First-principles data

According to DFT (r2SCAN), CaHf2N2 (P3m1) has a unit cell volume (Z = 1) of 76.20 Å³ and a volume per atom of 15.24 Å³.